DFT results

CoInSn$_2$ intermetallic [Immm] | r2SCAN | cell volume 682.9 Å³ | number of atoms in the cell 32
HfTi$_2$Zn intermetallic [P4/mmm] | r2SCAN | cell volume 70.64 Å³ | number of formula units Z 1
Sr2Ag3ZnSn4 [P-4m2] | r2SCAN | cell volume 251.6 Å³ | number of formula units Z 1
CoCrO$_4$ (cobalt chromate) [Cmcm] | PBE | cell volume 286.8 Å³ | number of formula units Z 4
InGaAl3Sb5 [Imm2] | LDA | cell volume 584.2 Å³ | number of atoms in the cell 20
anatase titanium dioxide | PET-MAD-S 1.6 (machine-learned potential) | cell volume (12 atoms) 136.1 Å³
In9Al2GaN12 [P31m] | PBEsol | cell volume (Z = 1) 341.3 Å³ | volume per atom 14.22 Å³
ReN (rhenium mononitride) [P$\bar{6}$m2] | r2SCAN | cell volume 19.90 Å³ | number of formula units Z 1
ErZnGa [P63mc] | r2SCAN | cell volume 115.6 Å³ | number of formula units Z 2 | volume per atom 19.27 Å³
strontium silver phosphide (SrAgP) [P6$_3$/mmc] | MACE-MPA-0 (machine-learned potential) | cell volume 142.6 Å³ | number of atoms in the cell 6
MoW$_6$ intermetallic [C2/m] | r2SCAN | cell volume (Z = 2) 223.1 Å³
Au$_7$Ni$_2$In$_2$ intermetallic [C2/m] | r2SCAN | cell volume 400.3 Å³ | number of formula units Z 2